r²SCAN+rVV10 gives a Ba$_2$VSe$_4$(010) slab (space group P2$_1$/m) (top layer Se, then Ba$_2$VSe$_2$) a vacuum work function of 4.3 eV. r2SCAN predicts that TaNbPtAu (space group P4mm) has an Au 5d orbital occupancy per atom of 9.5 and a mean energy of the filled gold 5d states measured from the Fermi level of -5.55 eV. r²SCAN with HSE06 band edges gives Al on the S site in CuAu-ordered CuAlS$_2$ (in the growth that favours it most) a formation energy with the Fermi level at midgap of 4.58 eV. r²SCAN+rVV10 predicts that CoAl(110) (Pm$\bar{3}$m) on a W(110) (Im$\bar{3}$m) substrate has a work of separation of 5.17 J/m2, a shortest nearest-neighbour distance across the interface of 2.55 Å and a CPD of 0.0426 eV. r²SCAN with HSE06 band edges predicts that Ra vacancy in Ra2In2O5 (space group Ima2) has a zero-phonon line (ZPL) for electron capture at q = -1 of 1.20 eV, a reorganization energy for electron capture by the q = -1 defect of 0.79 eV, a mean energy of the phonons coupled to electron capture by a center of charge -1 of 40 meV, a Huang–Rhys factor S (lower bound, electron capture, q = -1) of 19.9 and a classical electron capture barrier ΔE$_b$ (initial charge -1) of 0.05 eV. PBEsol+DMFT gives Co$_3$Ga (space group I4/mmm) a largest local d moment surviving at long times in the paramagnet of 0.917 Bohr magnetons, a max. d-shell μ$_{inst}$ of 1.629 Bohr magnetons and a ratio of the quasiparticle effective mass to the band mass of 2.323. r²SCAN with HSE06 band edges gives Cd on the vanadium site in brannerite CdV$_2$O$_6$ an ε(+1/0) − E$_v$ of 0.41 eV, an E$_c$ − ε(+1/0) of 3.28 eV, an ε(0/-1) − E$_v$ of 2.03 eV, an E$_c$ − ε(0/-1) of 1.66 eV, an ε(-1/-3) − E$_v$ of 2.15 eV and an E$_c$ − ε(-1/-3) of 1.54 eV. r²SCAN shifted to the HSE06 gap predicts that LiScSnF6 (space group P312) has a long-wavelength refractive index of 1.64, an ion-clamped dielectric constant of 2.68, a refractive index n (λ = 589 nm) of 1.66, a Δn(λ → ∞) of 0.002, a Δn at 589 nm of 0.001 and an Abbe no. of 33. r2SCAN gives LiMgPtSn (space group F$\bar{4}$3m) a ⟨ε$_2$^inter⟩ (800–2500 nm) of 8.0. r2SCAN gives Mg$_3$Sn(CO$_3$)$_4$ (space group R32) (remark: has imaginary modes) a softest phonon mode frequency (negative if unstable) of -63 cm⁻¹, a maximum phonon wavenumber of 1604 cm⁻¹ and a frequency of the highest longitudinal optical (LO) mode at the Γ point of 1604 cm⁻¹. r²SCAN+rVV10 gives P4mm BaTiO3(100) on Fd-3m Si(100) a shortest nearest-neighbour distance across the interface of 1.67 Å. r²SCAN with HSE06 band edges gives a Sn vacancy in TiSn$_9$O$_{20}$ (space group C2/m) (site 4i at 0.4 0 0.9, in the growth that favours it most) a formation energy (charge +1, Fermi level at VBM) of 7.22 eV, a formation energy (charge 0, Fermi level at VBM) of 8.57 eV, a formation energy (charge -1, Fermi level at VBM) of 10.01 eV, a formation energy (charge -2, Fermi level at VBM) of 11.99 eV, a formation energy (charge -3, Fermi level at VBM) of 13.54 eV and a formation energy (charge -4, Fermi level at VBM) of 15.82 eV. r2SCAN gives Rh2Zn5Ga (space group Pbam) an unscreened intraband plasma energy of 5.41 eV, a lowest of the three principal unscreened plasma energies of 5.03 eV, a lowest plasmon energy of 14.86 eV, a −Re(ε)/Im(ε) at a wavelength of 633 nm of 0.65, a solar absorptance α$_s$ (opaque) of 35 % and a T$_{lum}$ (film thickness 10 nm) of 43 %. r²SCAN + SOC gives Sc$_8$CoAu$_2$ (space group C2/m) a μ$_{orb}$ of Co (spins ∥ b) of 0.043 Bohr magnetons. r²SCAN+rVV10 shifted to the HSE06 gap predicts that Tl$_2$TcCl$_6$ (space group P$\bar{3}$m1) has a direct-transition absorption onset at α = 1 × 10⁴ cm⁻¹ of 3.05 eV, a computed energy difference ΔE (absorption onset minus band gap) of 0.23 eV, a direct-transition absorption onset at α = 10 × 10⁴ cm⁻¹ of 3.15 eV, an α$_{dir}$(589 nm) of 0.00 per μm and an ideal solar cell efficiency η (thickness L = 0.5 μm, direct absorption) of 3.1 %. r²SCAN+rVV10 predicts that TaTe$_4$ (space group P4/ncc) (at 600 K) (remark: metallic, and in good metals electrons carry most of the heat; the lattice part leaves out scattering by electrons, so may be too high) has a κ$_L$ along a of 1.3 W/m-K, a κ$_{ph}$ ∥ b of 1.3 W/m-K and a phonon thermal conductivity parallel to c of 3.0 W/m-K.